| Crystal | Symmetry | Case | Method | Result |
|---|---|---|---|---|
| In6Bi | R-3 | (11-20) surface, ending in In over In and In | r2SCAN | surface energy 0.36 J/m2 |
| AgDyTe2 | #113 | - | r2SCAN+rVV10 shifted to the HSE06 gap | refractive index at long wavelengths 3.09; electronic permittivity 9.52; refractive index at 589 nm 3.76; birefringence at long wavelengths 0.088; birefringence at 589 nm 0.083; onset of direct absorption at 1 per μm 1.92 eV |
| La5Gd3O12 | P1 | - | r2SCAN | elastic constant (C45) 8.9 GPa; elastic constant (C46) 0.4 GPa; elastic constant (C56) 0.2 GPa |
| In4CdAs4Se | #160 | Cr(In) center, 3a site (0, 0, 0.4), most favorable growth conditions for the defect | r2SCAN+rVV10 with HSE06 band edges | formation energy with Fermi level at valence band top (charge +1) 1.18 eV; formation energy with Fermi level at valence band top (charge 0) 1.41 eV; formation energy with Fermi level at valence band top (charge -1) 2.27 eV |